Computed values

* CdAlSbS (space group R3m): DFT-r2SCAN EPC constant λ at a p-type doping level of 0.1 holes/atom (r2SCAN) 0.47, logarithmic average phonon frequency ω_log at 0.1 holes per atom in r2SCAN 10.8 meV, superconducting T_c from an anisotropic r2SCAN calculation at a hole concentration of 0.1 per atom 0.9 K, superconducting critical temperature T_c at a hole concentration of 0.1 per atom in r2SCAN 0.9 K